1. BaCaMgPSb [Cmc2$_{1}$, No. 36], carbon dopant on a phosphorus site: r2SCAN+rVV10 with HSE06 band edges zero phonon line (electron capture at charge 0) 0.70 eV, relaxation energy (electron capture at charge 0) 0.32 eV, mean phonon energy (electron capture at charge 0) 23 meV, lower bound on the Huang Rhys factor (electron capture at charge 0) 13.6, classical barrier to nonradiative capture (electron capture at charge 0) 0.12 eV, emission peak if radiative (electron capture at charge 0) 0.38 eV
2. InRh$_{6}$Y$_{5}$ [Immm, No. 71]: r²SCAN unscreened plasma energy of free electrons 3.67 eV, least unscreened plasma energy over polarisations 3.28 eV, lowest plasmon 11.70 eV, plasmonic quality −ε1/ε2 at 633 nm 0.31, sunlight absorbed by an opaque piece 42 %, daylight through a 10 nm film 42 %